First-principles data

At the r²SCAN level, B1 Fe4 La1 [P6/mmm] shows a real dielectric function ε_1(633 nm) of 3.4 and an imaginary relative permittivity (2nk) at 633 nm of 24.
According to r²SCAN, Ag6 Al1 Y2 [P-3m1] has a real dielectric function ε_1(633 nm) of -16 and an imaginary relative permittivity (2nk) at 633 nm of 11.
According to r²SCAN, C2 Pu2 Th1 [R-3m] has a real dielectric function ε_1(633 nm) of 0.10 and an imaginary relative permittivity (2nk) at 633 nm of 18.
According to r²SCAN, HfNiGe [Pnma] has a real dielectric function ε_1(633 nm) of 4.4 and an imaginary relative permittivity (2nk) at 633 nm of 22.
At the r²SCAN level, Ba1 Ga1 Ge1 Pt2 [P4/nmm] shows a real dielectric function ε_1(633 nm) of -4.2 and an imaginary relative permittivity (2nk) at 633 nm of 11.
According to r²SCAN, lanthanum nickel dicarbide [Cc] has a real dielectric function ε_1(633 nm) of 9.7 and an imaginary relative permittivity (2nk) at 633 nm of 16.
At the r²SCAN level, AgSc6S4 [Cmcm] shows a real dielectric function ε_1(633 nm) of -5.0 and an imaginary relative permittivity (2nk) at 633 nm of 11.
At the r²SCAN level, cubic Laves phase PuNi2 [Fd-3m] shows a real dielectric function ε_1(633 nm) of -5.2 and an imaginary relative permittivity (2nk) at 633 nm of 27.
At the r²SCAN level, Ti4VB6 [Cmmm] shows a real dielectric function ε_1(633 nm) of 0.54 and an imaginary relative permittivity (2nk) at 633 nm of 18.
At the r²SCAN level, MgAuGa [P-62m] shows a real dielectric function ε_1(633 nm) of -13 and an imaginary relative permittivity (2nk) at 633 nm of 19.
At the r²SCAN level, CaCuZn [Imm2] shows a real dielectric function ε_1(633 nm) of -13 and an imaginary relative permittivity (2nk) at 633 nm of 17.
At the r²SCAN level, Mg2 Ni12 P7 [P-6] shows a real dielectric function ε_1(633 nm) of -2.4 and an imaginary relative permittivity (2nk) at 633 nm of 16.